crystal	symmetry	system	method	result
La4CoIr	Cmmm	-	r2SCAN	avg. Bader vol. (La) 31.2 Å^3; avg. Bader vol. (Co) 30.5 Å^3; avg. Bader vol. (Ir) 38.0 Å^3
Cs₂RbAlSb₂	No. 72	-	r²SCAN+rVV10	hole effective mass along the c axis 0.58 m₀; m_h* (∥ a) 0.65 m₀; b-axis hole mass m_h,b 7.7 m₀
Ir₃Ga₂Al	No. 123	-	optB88-vdW	lowest zone-center optical phonon frequency (negative if imaginary) 58.24 cm^-1
Sr₃MgMn₂O₇	No. 25	-	r²SCAN+U	formation energy -2.69 eV atom⁻¹
Ba₂InTiSe₅	No. 36	-	r²SCAN+rVV10	per-atom electron population of the occupied Ba(5p) states 6.0; barycentre of the filled part of the Ba 5p band referenced to the valence band edge E_v -13.24 eV; per-atom electron population of the occupied In(5s) states 1.0; barycentre of the filled part of the In 5s band referenced to the valence band edge E_v -7.08 eV; per-atom electron population of the occupied In(5p) states 1.7; per-atom electron population of the occupied Ti(3d) states 2.6
KTl₂RhBr₆	No. 14	-	r²SCAN+rVV10	barycentre of the filled part of the Rh 4d band referenced to the valence band edge E_v -2.18 eV; per-atom electron population of the occupied Br(4p) states 5.3; barycentre of the filled part of the Br 4p band referenced to the valence band edge E_v -2.26 eV
ML GeS/Ti₂CCl₂ interface	-	-	r²SCAN+rVV10	energy per unit area to separate the interface into unrelaxed slabs 0.276 J/m^2; interface distance d 3.20 Å; WF of the contact 4.63 eV; ΔE_vac on adding the sheet 0.105 eV
SrZn2Sb2	P-3m1	Zn vacancy, in the growth that favours it most	r²SCAN+rVV10 with HSE06 band edges	ΔE_f(q = 0) with the Fermi energy at the VBM 0.92 eV; ΔE_f(q = -1) with the Fermi energy at the VBM 0.93 eV; ΔE_f(q = -2) with the Fermi energy at the VBM 0.98 eV
Sc₈Ge₃SbTe₄	No. 166	-	r2SCAN	theoretical E_gap 0.00 eV
RbK₂VO₄	No. 121	-	r2SCAN	convex hull distance ΔE_hull 38 meV per atom; cohesive energy 4.64 eV atom⁻¹; theoretical density 3.02 g cm⁻³
Cs₄TiSiAs₄	No. 23	temperature: 300	derived from AMSET without the carriers' screening of phonons (r²SCAN's bands fitted to HSE06's, with spin-orbit coupling), and from the phonons' Boltzmann equation (r²SCAN)	p-type zT_max at 900 K with κ_lat extrapolated from 300 K 0.81
La₈In₂Bi	No. 12	-	r2SCAN	46 component of the elastic stiffness tensor in Voigt notation 1.2 GPa
monoclinic Mg₄Zn₇	-	-	r2SCAN	electron count per formula unit in the interstitial region 0.18
Y₃In₂N₅	No. 71	-	r2SCAN	theoretical density 6.758 g cm⁻³; average nearest-neighbour interatomic distance 2.388 Å; a 3.406 Å; unit cell dimension b 4.837 Å; c lattice constant 16.89 Å; avg. NN distance at the Y site (6 neighbors) 2.407 Å
LaPSe	Pnma	-	r2SCAN	theoretical density 5.490 g cm⁻³; average nearest-neighbour interatomic distance 2.736 Å; a 5.889 Å; unit cell dimension b 5.766 Å; c lattice constant 17.73 Å; mean nearest-neighbour (NN) distance of selenium for a coordination number of 5 3.053 Å
Hf₃CrAl₃Ge₂	No. 189	-	r2SCAN	nearest-neighbour bond length d(Cr–Al) 2.55 Å; nearest-neighbour bond length d(Al–Ge) 2.59 Å; nearest-neighbour bond length d(Hf–Cr) 2.77 Å